DFT results

At the r2SCAN+rVV10 with HSE06 band edges level, 1L-MoTe2 contacted by Pb(111) (remark: this method failed a lab check: a barrier's change between two contacts, against spectra) shows an electron injection barrier of 0.499 eV and a hole injection barrier of 0.877 eV.
At the HSE06 level, IrBr2Cl2 (P2/m, monoclinic) shows a calculated direct band gap of 0.39 eV.
According to r2SCAN+rVV10, Bi2CuMnSe5 (bismuth copper manganese selenide) (Cmc21, orthorhombic) has a modulus of rigidity of 14.6 GPa, a Young's modulus (Y) of 37.2 GPa, a ν of 0.27, a density ρ of 7.22 g/cm3, a bulk modulus of 25.7 GPa and an A^U of 0.45.
According to r2SCAN, NiPSe (Pmn21, orthorhombic) has a mean interband ε″ (800–2500 nm) of 23.
According to HSE06, the GaAs(100) (F-43m)/ZnSnAs2(100) (I-42d) heterojunction, fit 3 (remark: not checked against measurements) has a valence-band offset (GaAs minus ZnSnAs2) of -0.21 eV and a conduction-band offset (GaAs minus ZnSnAs2) of 0.46 eV.
According to r2SCAN+rVV10, C15H9BrN2O (P-1, triclinic) has an EFG tensor eigenvalue Vzz for O of -17.4 ×10²¹ V/m², an electric field gradient asymmetry η at the oxygen nucleus of 0.19, an O quadrupolar coupling magnitude of 10.8 MHz, a highest O NQR frequency of 3.21 MHz, an EFG tensor eigenvalue Vzz for Br of 72.8 ×10²¹ V/m² and an electric field gradient asymmetry η at the bromine nucleus of 0.12.
According to GW (G₀W₀@r2SCAN), CsCl-type cesium auride (Pm-3m, cubic) (start: r²SCAN) has a calculated Eg of 2.42 eV. In experiments on it, the optical gap is 2.5 eV (strong excitonic absorption threshold, weaker absorption at lower energies, optical absorption).
At the r2SCAN + spin-orbit coupling level, Cu2InBS4 (I-4, tetragonal) shows a thermopower S (undoped, a direction, 900 K) of -615 uV/K and a Seebeck coefficient Sc of the undoped material at 900 K of -606 uV/K.